Calculated properties

r²SCAN+rVV10 gives monoclinic RhLa4PS2 (#10) a reflectance (450 nm) of 36 %, a reflectance (550 nm) of 32 %, a reflectance (633 nm) of 34 % and a reflectance (650 nm) of 33 %. DFT-r2SCAN gives monoclinic Au5Rh2La4 (#10) a reflectance (450 nm) of 49 %, a reflectance (550 nm) of 48 %, a reflectance (633 nm) of 50 % and a reflectance (650 nm) of 50 %.